Simulation summary

At the r2SCAN+rVV10 level, C2/m Ga4GeO8(001) on I4/mmm Ba2SnO4(001) shows a work of separation of 1.07 J/m², a shortest distance across of 1.80 Å and an interface dipole of 2.42 eV.
At the r2SCAN+rVV10 level, Bi$_4$Ba$_9$H [I4/m] shows a volume of 40.7 Å³ per atom.
At the BLYP level, LiAlO2 [P41212] shows a longitudinal speed of sound of 8.11 km/s, a transverse speed of sound of 4.71 km/s and a Debye temperature of 701 K. In the lab, LiAlO2 (phase not stated) shows a Debye temperature of 676 K (calorimetric, low-temperature heat capacity).
According to DFT (r2SCAN), Cr$_3$V$_3$Si$_2$ [R32] has an elastic constant (C11) of 437 GPa, an elastic constant (C12) of 137 GPa, an elastic constant (C13) of 145 GPa, an elastic constant (C33) of 426 GPa, an elastic constant (C44) of 159 GPa and an elastic constant (C14) of 14.4 GPa.
At the hybrid DFT (HSE06) level, Np$_2$HgRb$_3$O$_9$ [P$\bar{3}$m1] shows a calculated band gap of 2.47 eV.
According to hybrid DFT (HSE06), PdTeO$_3$ [P2$_1$/m] has a calculated band gap of 2.05 eV.
At the r2SCAN+rVV10 level, BaMnBiF [P4/nmm] shows a sizes of spin moments (with spin-orbit coupling, Mn) of 4.26 μB.
At the r2SCAN+rVV10 level, InSb(100) on top of Te$_2$SO$_7$(010) shows a work of separation of 0.57 J/m², a shortest distance across of 2.35 Å and an interface dipole of -2.17 eV.
At the r2SCAN+rVV10 level, AlInZnTe$_2$Se$_2$ [P1] shows a calculated least direct gap of 1.72 eV and a calculated band gap with spin-orbit coupling of 1.59 eV.
According to r2SCAN+U and HSE06, CoMgCaF$_6$ [P$\bar{3}$1c] has a static dielectric constant of 5.9.
According to HSE06 with spin-orbit coupling, Pd3SeS2 [P42/mmc] has a band gap by HSE06 with spin-orbit coupling of 0.58 eV and an inversion energy by HSE06 (negative if inverted) of 0.83 eV.
According to DFT (r2SCAN), Zr2Cu2In [P4/mbm] has a resistivity times mean free path along worst axis of 37.7 ×10⁻¹⁶ Ω m².